DFT results

r²SCAN predicts that ScIn2AlO6 in R3 has a volume of the unit cell (hexagonal axes) of 336.9 Å³, a number of formula units Z of 3 and a volume per atom of 11.23 Å³.
r²SCAN gives Zr2Co3Ir in R-3m a volume of the unit cell (hexagonal axes) of 267.7 Å³, a number of atoms in the cell of 18 and a volume per atom of 14.87 Å³.
r2SCAN+rVV10 predicts that In₃SbSe₆ in P2₁/m has a volume of the unit cell of 515.8 Å³ and a number of atoms in the cell of 20.
PET-MAD-S 1.6 (machine-learned potential) predicts that MgLi₂SiS₂Se₂ in P1 has a volume of the unit cell (8 atoms) of 172.8 Å³ and a volume per atom of 21.60 Å³.
PET-OMat-S (machine-learned potential) predicts that Ta2Mo5 in R-3m has a volume of the unit cell (hexagonal axes, Z = 3) of 344.3 Å³.
PET-OMat-S (machine-learned potential) predicts that CdHgCu2S4 in P3m1 has a volume of the unit cell (8 atoms) of 173.5 Å³ and a volume per atom of 21.69 Å³.
GAM gives WTiRu₆ in P6̄m2 a volume of the unit cell (Z = 1) of 113.8 Å³ and a volume per atom of 14.23 Å³.
MACE-MPA-0 (machine-learned potential) gives rhombohedral BiAlO₃ in R3c a volume of the unit cell (hexagonal axes, 30 atoms) of 348.5 Å³.
GGA-PBEsol predicts that PdCuNiSn in F4̄3m has a volume of the unit cell of 226.7 Å³ and a number of formula units Z of 4.
PBE+U predicts that Na₆Ti₂VF₁₈ in P3̄m1 has a volume of the unit cell (27 atoms) of 382.6 Å³.
HSE gives Ti₃Mo₂WB₆ in C2 a volume of the unit cell (Z = 2) of 243.0 Å³.
r²SCAN gives MgCoSn₂O₆ in R3 a volume of the unit cell (hexagonal axes) of 339.6 Å³ and a number of formula units Z of 3.
SevenNet-0 (machine-learned potential) gives ScGaB2N4 in P-42m a volume of the unit cell (8 atoms) of 72.85 Å³ and a volume per atom of 9.107 Å³.
PET-OMat-S (machine-learned potential) gives Pd₄Au₃Ag₂Sn₃ in P3̄m1 a volume of the unit cell (12 atoms) of 217.3 Å³.
HISS gives CdInGa₄ in I4̄m2 a volume of the unit cell (12 atoms) of 251.4 Å³ and a volume per atom of 20.95 Å³.
PET-MAD-S 1.6 (machine-learned potential) predicts that Cu₂MoRu in P4/mmm has a volume of the unit cell of 53.00 Å³, a number of formula units Z of 1 and a volume per atom of 13.25 Å³.
r2SCAN+rVV10 predicts that CuAlS2 in P-4m2 has a volume of the unit cell (Z = 1) of 72.55 Å³.
r2SCAN+rVV10 gives Ba₃Sn₂O₅(OH)₄ in C2/m a volume of the unit cell (36 atoms) of 428.0 Å³.
PET-OMat-S (machine-learned potential) predicts that Pd₂AuSn₄ in R3̄m has a volume of the unit cell (hexagonal axes) of 475.5 Å³, a number of formula units Z of 3 and a volume per atom of 22.64 Å³.
r²SCAN predicts that Ta₄Rh₉Pt₇ in Pm has a volume of the unit cell of 298.6 Å³ and a number of formula units Z of 1.
LAK predicts that L12 Mn₃Ir in Pm3̄m has a volume of the unit cell of 60.24 Å³ and a number of atoms in the cell of 4.
PBE0 gives Pd₂Cl₅F₃ in Cm a volume of the unit cell of 397.2 Å³, a number of formula units Z of 2 and a volume per atom of 19.86 Å³.
r2SCAN+rVV10 predicts that LaB in R3̄m has a volume of the unit cell (hexagonal axes) of 239.0 Å³ and a number of formula units Z of 6.
r²SCAN predicts that LiLaSe₂ in R3̄m has a volume of the unit cell (hexagonal axes) of 312.0 Å³ and a number of formula units Z of 3.